crystal	symmetry	functional	oxygen K-edge XANES linear dichroic signal [Mb]	BSE depth of the lowest-energy O K-edge XAS peak below the CBM [eV]
monoclinic (NO)2(B2F7)(BF4)	#5	BSE on r2SCAN	12.77	8.0
tetragonal Ag5(PO4)Se	#129	BSE on r2SCAN	0.26	-2.6